Computed values

Compound; Symmetry; Theory; Result
As2Mg3PRbZn; Pmm2; DFT (r2SCAN); mean electron effective mass 0.26 electron masses
C2SiV4; Cmcm; DFT (r2SCAN); volume 10.8 Å³ per atom
RaNp2F11; Ibam; r2SCAN+U; "nearest neighbours (Np–F) 2.11 Å; nearest neighbours (Ra–F) 2.75 Å"
Mg2Sc; I4/mmm; DFT (r2SCAN); "nearest neighbours (Mg–Mg) 3.15 Å; nearest neighbours (Sc–Mg) 3.20 Å"